DFT results

crystal, symmetry, case, theory, result
ZnSnSbP, I212121, -, r2SCAN+rVV10, heat capacity at constant volume (50 K) 33.6 J/(mol K); heat capacity at constant volume (100 K) 62.8 J/(mol K); heat capacity at constant volume (200 K) 86.4 J/(mol K); heat capacity at constant volume (298 K) 93.2 J/(mol K); heat capacity at constant volume (600 K) 98.0 J/(mol K); heat capacity at constant volume (1000 K) 99.2 J/(mol K)
AgIn2PSe2, I-4m2, element: Ag, "a learned potential, harmonic, on a structure that the potential relaxed and DFT didn't", MLIP ratio of the top to the bottom of the first phonon gap (1 if gapless) 1.06; zero-point energy from a machine-learned potential 29.0 meV atom⁻¹; vibrational contribution to the entropy at T = 298 K (ML potential) 235.8 J/(mol K); MLIP-predicted mean silver phonon frequency 77 cm⁻¹; rms displacement of Ag along one axis at 298 K from a machine-learned potential 0.203 angstrom
MgTi3Zn6, P21/m, -, r2SCAN meta-GGA, energy above the convex hull 86 meV atom⁻¹; atomization energy per atom 2.63 eV per atom; D(E_F) 0.35 per eV per atom; unrenormalised electronic heat capacity coefficient 8.3 mJ/(mol K²); calculated density 6.05 g/cm3
SrPd3Au2, P6/mmm, -, PBEsol+DMFT, Sommerfeld constant 5.136 mJ/(mol K²)